When BaNiSi3 (Cmcm, no. 63) is calculated with DFT-r2SCAN, the principal EFG component Vzz at the Ba site is 5.62 ×10²¹ V/m², the barium electric field gradient (EFG) asymmetry parameter is 0.07, the Ba quadrupolar coupling constant CQ (absolute value) is 32.1 MHz, the highest nuclear quadrupole resonance frequency of barium is 16.1 MHz, the principal EFG component Vzz at the Ni site is -0.86 ×10²¹ V/m² and the nickel electric field gradient (EFG) asymmetry parameter is 0.85. When Ba3Pt2Sn4 (C2/m, no. 12) is calculated with DFT-r2SCAN, the Fermi-level density of states g(EF) in the presence of SOC is 0.56 per eV per atom. When O-site F in SrHg2O2Cl2 (P21/c, no. 14) (4e Wyckoff site, (x, y, z) = (0.33, 0.08, 1.0)) is calculated with DD-RSH-CAM, the (+/−) transition level above the valence band is 3.05 eV and the (+/−) transition level below the conduction band is 1.23 eV. We ran PET-OMat-S (machine-learned potential) on ordered Mg0.25Zn0.75Se0.25Te0.5S0.25 (Pm, no. 6) and found that its lowest optical phonon frequency at Γ (imaginary shown as negative) is 34.97 1/cm. We ran DFT-r2SCAN on MoMn2P12 (C2/c, no. 15) and found that its principal EFG component Vzz at the Mo site is -6.80 ×10²¹ V/m², its molybdenum electric field gradient (EFG) asymmetry parameter is 0.06, its Mo quadrupolar coupling constant CQ (absolute value) is 3.62 MHz, its highest nuclear quadrupole resonance frequency of molybdenum is 1.08 MHz, its principal EFG component Vzz at the Mn site is -5.31 ×10²¹ V/m² and its manganese electric field gradient (EFG) asymmetry parameter is 0.86. We ran r2SCAN+rVV10 on tetragonal WSi2(101)/tetragonal TaO2(100) and found that its work of separation per unit area is 1.44 J/m², its minimum distance across the interface d_min is 1.69 Å and its contact potential difference Φ(WSi2) − Φ(TaO2) is 0.72 eV. We ran DFT-r2SCAN on Pu2C3-type thorium sesquicarbide and found that its shear modulus G is 87 GPa and its tensile modulus is 218 GPa. We ran DFT-r2SCAN on BaAg2Ga6 (Immm, no. 71) and found that its real part of the dielectric function at 633 nm is -0.67 and its Im(ε) at 633 nm is 30. We ran r2SCAN+rVV10 on Hf2Sn3S6Se4 (P3m1) (at 2 GPa) and found that its effective mass of electrons is 0.50 m_e. We ran DFT-r2SCAN on Sc6AlSn2 (P-62m, no. 189) and found that its formation energy per atom is -0.54 eV/atom. We ran DFT-r2SCAN on Dy3CuGeS7 (P63) and found that its highest polar LO phonon frequency is 438 1/cm. When a substitutionally disordered alloy of BexMn1−xSe (x = 0.75) (F-43m, no. 216) is calculated with DFT-r2SCAN, the mean magnitude of ms(Mn) inside atomic spheres is 4.21 μB. We ran r2SCAN+U on Ba2CaCuNi2F14 (C2/c, no. 15) and found that its Ca quadrupolar coupling constant CQ (absolute value) is 2.23 MHz, its highest nuclear quadrupole resonance frequency of calcium is 0.447 MHz, its principal EFG component Vzz at the Cu site is -21.0 ×10²¹ V/m², its copper electric field gradient (EFG) asymmetry parameter is 0.19, its Cu quadrupolar coupling constant CQ (absolute value) is 112 MHz and its highest nuclear quadrupole resonance frequency of copper is 56.1 MHz. When MnFeZn4 (P4/mmm, no. 123) (+1.6% [100] uniaxial strain, lateral dimensions fixed) is calculated with DFT-HSE06, the magnetic moment per atom is 1.18 μ_B/atom. When MgPa2O6 (Pnnm, no. 58) is calculated with DFT-r2SCAN, the Pa 6d PDOS per atom integrated over occupied states is 1.5, the centre of gravity of the occupied Pa 6d states with respect to the top of the valence band is -3.18 eV, the Pa 5f PDOS per atom integrated over occupied states is 1.4, the centre of gravity of the occupied Pa 5f states with respect to the top of the valence band is -1.89 eV, the O 2p PDOS per atom integrated over occupied states is 4.7 and the centre of gravity of the occupied O 2p states with respect to the top of the valence band is -2.17 eV. When MnIn2I8 (C2/m, no. 12) is calculated with r2SCAN+U+rVV10 shifted to the HSE06 gap, the refractive index along the b axis at 589 nm is 2.18, the refractive index for 589 nm light polarised at an angle of 34° to the a-axis is 2.29 and the RI at 589 nm (33° from the c axis) is 2.32. When Fm-3m Ag(111) on Fm-3m Xe(111) is calculated with r2SCAN+rVV10, the minimum distance across the interface d_min is 3.62 Å and the interfacial dipole shift is 0.617 eV. When the (0 0 1) facet of Sr2IrSi3 (Fmmm, no. 69) (top layer a half layer of Sr, then 2 Si) is calculated with DFT-r2SCAN, the specific surface energy is 1.11 J/m². We ran DFT-HSE06 on the (0 1 0) facet of dittmarite-type NH4CoPO4·H2O (top layer 2 H, then N, 2 H and O, from the bulk band edges) and found that its E_vac − E_VBM is 3.94 eV. When Nb2V3Al (R-3m) is calculated with PET-OMat-S (machine-learned potential), the lowest optical phonon frequency at Γ (imaginary shown as negative) is 143.0 1/cm. When PdPt3Ge2 (Pmc21, no. 26) is calculated with DFT-r2SCAN, the reflectance at a wavelength of 450 nm is 49 %, the reflectance at a wavelength of 550 nm is 54 %, the reflectance at a wavelength of 633 nm is 56 % and the reflectance at a wavelength of 650 nm is 57 %. When Si-site As in beta-C2S (P21/c, no. 14) is calculated with r2SCAN with HSE06 band edges, the E_ZPL (hole capture, initial charge -1) is 3.37 eV, the dFC (hole capture, initial charge state -1) is 2.20 eV, the avg. phonon energy (h⁺ capture at q = -1) is 31 meV, the lower limit of the Huang-Rhys parameter for hole capture at q = -1 is 69.9, the ΔEb (classical, nonradiative hole capture, q = -1) is 0.16 eV and the emission peak energy for radiative hole capture in charge state -1 is 1.17 eV. When O-site N next to Zr-site Y in zircon-type ZrSiO4 is calculated with DFT-HSE06 (remark: N_O–Y_Zr(+4) may not be converged; the host may rearrange around N_O–Y_Zr(+4); N_O(+5) can rearrange into a lower defect; N_O(+5) may not be converged; the host may rearrange around N_O(+5)), the pairing energy (N(O)⁵⁺ + Y(Zr)⁻ ⇌ (N(O)-Y(Zr))⁴⁺, positive means attraction) is 1.90 eV. We ran DFT-r2SCAN on ordered ZnSe0.75Te0.25 (R3m, no. 160) and found that its lowest optical phonon frequency at Γ (imaginary shown as negative) is 39.00 1/cm.